DFT results

KAmBr3 in Cmcm
functional: r2SCAN+rVV10
number of 3p electrons per potassium atom in filled states: 6.0
barycentre of the filled part of the K 3p band referenced to the valence band edge E_v: -15.34 eV
number of 6d electrons per americium atom in filled states: 1.3
number of 5f electrons per americium atom in filled states: 7.0
barycentre of the filled part of the Am 5f band referenced to the valence band edge E_v: -0.24 eV
number of 4p electrons per bromine atom in filled states: 5.4

C10H10BrO5P in P-1
functional: r2SCAN+rVV10
number of 2p electrons per carbon atom in filled states: 2.8
barycentre of the filled part of the C 2p band referenced to the valence band edge E_v: -4.95 eV
number of 1s electrons per hydrogen atom in filled states: 0.6
barycentre of the filled part of the H 1s band referenced to the valence band edge E_v: -6.28 eV
number of 3p electrons per phosphorus atom in filled states: 1.3
barycentre of the filled part of the P 3p band referenced to the valence band edge E_v: -6.55 eV

AlNpF6 in Fm-3m
functional: r2SCAN+U
number of 3p electrons per aluminum atom in filled states: 0.5
barycentre of the filled part of the Al 3p band referenced to the valence band edge E_v: -7.44 eV
number of 6d electrons per neptunium atom in filled states: 0.8
barycentre of the filled part of the Np 6d band referenced to the valence band edge E_v: -6.52 eV
number of 5f electrons per neptunium atom in filled states: 4.2
barycentre of the filled part of the Np 5f band referenced to the valence band edge E_v: -0.26 eV

CaPtGe2Si in I4mm
functional: r2SCAN meta-GGA
number of 3p electrons per silicon atom in filled states: 3.0
mean energy of the filled silicon 3p states measured from the Fermi level: -3.87 eV

Hf2CoNi in Fm-3m
functional: r2SCAN meta-GGA
number of 5d electrons per hafnium atom in filled states: 3.2
mean energy of the filled hafnium 5d states measured from the Fermi level: -2.60 eV
number of 3d electrons per cobalt atom in filled states: 7.8
mean energy of the filled cobalt 3d states measured from the Fermi level: -2.41 eV
number of 3d electrons per nickel atom in filled states: 8.8
mean energy of the filled nickel 3d states measured from the Fermi level: -2.35 eV

Zr2Ni6Cu in C2/m
functional: r2SCAN meta-GGA
number of 4d electrons per zirconium atom in filled states: 3.2
mean energy of the filled zirconium 4d states measured from the Fermi level: -2.69 eV
number of 3d electrons per nickel atom in filled states: 8.9
mean energy of the filled nickel 3d states measured from the Fermi level: -1.92 eV
number of 3d electrons per copper atom in filled states: 9.7
mean energy of the filled copper 3d states measured from the Fermi level: -3.62 eV

La2AgScSe5 in Cmc2_1
functional: r2SCAN+rVV10
number of 4p electrons per selenium atom in filled states: 4.7
barycentre of the filled part of the Se 4p band referenced to the valence band edge E_v: -3.03 eV

C9H10ClN3O5Ru in P-1
functional: r2SCAN+rVV10
number of 4d electrons per ruthenium atom in filled states: 6.9
barycentre of the filled part of the Ru 4d band referenced to the valence band edge E_v: -2.50 eV
number of 2p electrons per carbon atom in filled states: 2.5
barycentre of the filled part of the C 2p band referenced to the valence band edge E_v: -5.44 eV
number of 2p electrons per oxygen atom in filled states: 4.5
barycentre of the filled part of the O 2p band referenced to the valence band edge E_v: -5.16 eV

Sr2GdCu2RuO8 in P4/mbm
functional: r2SCAN+U
number of 4d electrons per ruthenium atom in filled states: 5.6
mean energy of the filled ruthenium 4d states measured from the Fermi level: -4.54 eV
number of 2p electrons per oxygen atom in filled states: 5.1
mean energy of the filled oxygen 2p states measured from the Fermi level: -2.95 eV

Cr2CoB2 in P4/mbm
functional: r2SCAN meta-GGA
number of 3d electrons per chromium atom in filled states: 5.1
mean energy of the filled chromium 3d states measured from the Fermi level: -2.79 eV
number of 3d electrons per cobalt atom in filled states: 7.7
mean energy of the filled cobalt 3d states measured from the Fermi level: -3.04 eV
number of 2p electrons per boron atom in filled states: 2.6
mean energy of the filled boron 2p states measured from the Fermi level: -4.79 eV

Y3IrAu2Zn3 in P-62m
functional: r2SCAN meta-GGA
number of 3d electrons per zinc atom in filled states: 10
mean energy of the filled zinc 3d states measured from the Fermi level: -7.29 eV

wilhelmkleinite (ZnFe2(AsO4)2(OH)2)
functional: r2SCAN+U
number of 3d electrons per zinc atom in filled states: 9.9
barycentre of the filled part of the Zn 3d band referenced to the valence band edge E_v: -3.90 eV
number of 3d electrons per iron atom in filled states: 5.6
barycentre of the filled part of the Fe 3d band referenced to the valence band edge E_v: -5.51 eV
number of 1s electrons per hydrogen atom in filled states: 0.3
barycentre of the filled part of the H 1s band referenced to the valence band edge E_v: -5.58 eV

La2RuAg in P4/mmm
functional: r2SCAN meta-GGA
number of 4d electrons per silver atom in filled states: 9.8
mean energy of the filled silver 4d states measured from the Fermi level: -5.17 eV

LaPtIn2 in Cmcm
functional: r2SCAN meta-GGA
number of 5d electrons per lanthanum atom in filled states: 2.1
mean energy of the filled lanthanum 5d states measured from the Fermi level: -2.43 eV
number of 4f electrons per lanthanum atom in filled states: 0.2
mean energy of the filled lanthanum 4f states measured from the Fermi level: -1.85 eV
number of 5d electrons per platinum atom in filled states: 8.9
mean energy of the filled platinum 5d states measured from the Fermi level: -3.32 eV

CaLa2ZrAs4 in P2/m
functional: r2SCAN+rVV10
number of 4p electrons per arsenic atom in filled states: 4.0
mean energy of the filled arsenic 4p states measured from the Fermi level: -1.93 eV

Ti2ReB2 in P4/mbm
functional: r2SCAN meta-GGA
number of 3d electrons per titanium atom in filled states: 2.8
mean energy of the filled titanium 3d states measured from the Fermi level: -2.37 eV
number of 5d electrons per rhenium atom in filled states: 5.9
mean energy of the filled rhenium 5d states measured from the Fermi level: -2.62 eV
number of 2p electrons per boron atom in filled states: 2.7
mean energy of the filled boron 2p states measured from the Fermi level: -3.36 eV

Cs2PbPuSe4 in P2/m
functional: r2SCAN+rVV10
number of 5p electrons per cesium atom in filled states: 6.0
barycentre of the filled part of the Cs 5p band referenced to the valence band edge E_v: -8.67 eV
number of 6s electrons per lead atom in filled states: 1.9
barycentre of the filled part of the Pb 6s band referenced to the valence band edge E_v: -6.67 eV
number of 6p electrons per lead atom in filled states: 1.6
number of 6d electrons per plutonium atom in filled states: 2.3

Ca3ZnAl3Ge2 in P-62m
functional: r2SCAN meta-GGA
number of 3d electrons per zinc atom in filled states: 9.9
mean energy of the filled zinc 3d states measured from the Fermi level: -7.81 eV
number of 3p electrons per aluminum atom in filled states: 2.6
mean energy of the filled aluminum 3p states measured from the Fermi level: -3.29 eV
number of 4s electrons per germanium atom in filled states: 1.5
mean energy of the filled germanium 4s states measured from the Fermi level: -8.62 eV

MgPd8As2 in Cm
functional: r2SCAN meta-GGA
number of 4d electrons per palladium atom in filled states: 9.3
mean energy of the filled palladium 4d states measured from the Fermi level: -2.82 eV
number of 4s electrons per arsenic atom in filled states: 1.6
mean energy of the filled arsenic 4s states measured from the Fermi level: -12.03 eV
number of 4p electrons per arsenic atom in filled states: 3.4
mean energy of the filled arsenic 4p states measured from the Fermi level: -4.92 eV

Mg2Ni3In3 in P63/mcm
functional: r2SCAN meta-GGA
number of 3d electrons per nickel atom in filled states: 9.1
mean energy of the filled nickel 3d states measured from the Fermi level: -1.60 eV
number of 5s electrons per indium atom in filled states: 1.3
mean energy of the filled indium 5s states measured from the Fermi level: -5.77 eV
number of 5p electrons per indium atom in filled states: 2.5
mean energy of the filled indium 5p states measured from the Fermi level: -3.28 eV

LaY2MgAu4 in R-3m
functional: r2SCAN meta-GGA
number of 5d electrons per gold atom in filled states: 9.6
mean energy of the filled gold 5d states measured from the Fermi level: -4.99 eV

Ba3Bi2O7 in I4/mmm
functional: r2SCAN meta-GGA
number of 5p electrons per barium atom in filled states: 5.9
mean energy of the filled barium 5p states measured from the Fermi level: -12.84 eV
number of 6s electrons per bismuth atom in filled states: 1.4
mean energy of the filled bismuth 6s states measured from the Fermi level: -9.10 eV
number of 6p electrons per bismuth atom in filled states: 1.2
mean energy of the filled bismuth 6p states measured from the Fermi level: -5.25 eV

Pt4SnGe in C2/c
functional: r2SCAN meta-GGA
number of 5d electrons per platinum atom in filled states: 9.0
mean energy of the filled platinum 5d states measured from the Fermi level: -3.52 eV
number of 5s electrons per tin atom in filled states: 1.4
mean energy of the filled tin 5s states measured from the Fermi level: -8.22 eV
number of 5p electrons per tin atom in filled states: 2.6
mean energy of the filled tin 5p states measured from the Fermi level: -4.16 eV

FeGaRuO6 in P-31c
functional: r2SCAN+U
number of 4d electrons per ruthenium atom in filled states: 5.4
mean energy of the filled ruthenium 4d states measured from the Fermi level: -4.70 eV
number of 2p electrons per oxygen atom in filled states: 4.9
mean energy of the filled oxygen 2p states measured from the Fermi level: -3.26 eV

ScMnCoB2 in I-4m2
functional: r2SCAN meta-GGA
number of 3d electrons per scandium atom in filled states: 1.9
mean energy of the filled scandium 3d states measured from the Fermi level: -2.77 eV
number of 3d electrons per manganese atom in filled states: 5.7
mean energy of the filled manganese 3d states measured from the Fermi level: -2.63 eV
number of 3d electrons per cobalt atom in filled states: 7.7
mean energy of the filled cobalt 3d states measured from the Fermi level: -2.59 eV

AgCu2SbTe4 in I-42m
functional: r2SCAN+rVV10
number of 4d electrons per silver atom in filled states: 9.9
mean energy of the filled silver 4d states measured from the Fermi level: -4.37 eV
number of 3d electrons per copper atom in filled states: 9.8
mean energy of the filled copper 3d states measured from the Fermi level: -2.65 eV
number of 5s electrons per antimony atom in filled states: 1.7
mean energy of the filled antimony 5s states measured from the Fermi level: -10.48 eV

LaV2O6(IO3) in Pbcm
functional: r2SCAN meta-GGA
number of 5p electrons per iodine atom in filled states: 2.2
barycentre of the filled part of the I 5p band referenced to the valence band edge E_v: -4.86 eV
number of 2p electrons per oxygen atom in filled states: 4.8
barycentre of the filled part of the O 2p band referenced to the valence band edge E_v: -2.08 eV

Pd6PtGa2 in Fmmm
functional: r2SCAN meta-GGA
number of 4d electrons per palladium atom in filled states: 9.3
mean energy of the filled palladium 4d states measured from the Fermi level: -2.78 eV
number of 5d electrons per platinum atom in filled states: 9.0
mean energy of the filled platinum 5d states measured from the Fermi level: -2.97 eV
number of 4s electrons per gallium atom in filled states: 1.1
mean energy of the filled gallium 4s states measured from the Fermi level: -7.27 eV

CuTeF6 in P-1
functional: r2SCAN+U
number of 2p electrons per fluorine atom in filled states: 5.6
barycentre of the filled part of the F 2p band referenced to the valence band edge E_v: -4.28 eV

NdHO in P4/nmm
functional: r2SCAN meta-GGA
number of 5d electrons per neodymium atom in filled states: 1.4
barycentre of the filled part of the Nd 5d band referenced to the valence band edge E_v: -2.72 eV
number of 2p electrons per oxygen atom in filled states: 4.9
barycentre of the filled part of the O 2p band referenced to the valence band edge E_v: -2.43 eV
number of 1s electrons per hydrogen atom in filled states: 1.3
barycentre of the filled part of the H 1s band referenced to the valence band edge E_v: -2.10 eV

NiRh4Ir4 in I4/mmm
functional: r2SCAN meta-GGA
number of 3d electrons per nickel atom in filled states: 8.7
mean energy of the filled nickel 3d states measured from the Fermi level: -2.14 eV
number of 4d electrons per rhodium atom in filled states: 8.2
mean energy of the filled rhodium 4d states measured from the Fermi level: -3.27 eV
number of 5d electrons per iridium atom in filled states: 7.8
mean energy of the filled iridium 5d states measured from the Fermi level: -3.89 eV

Y2RhZn2 in C2/c
functional: r2SCAN meta-GGA
number of 4d electrons per yttrium atom in filled states: 2.3
mean energy of the filled yttrium 4d states measured from the Fermi level: -1.94 eV
number of 4d electrons per rhodium atom in filled states: 8.5
mean energy of the filled rhodium 4d states measured from the Fermi level: -2.48 eV
number of 3d electrons per zinc atom in filled states: 9.9
mean energy of the filled zinc 3d states measured from the Fermi level: -7.37 eV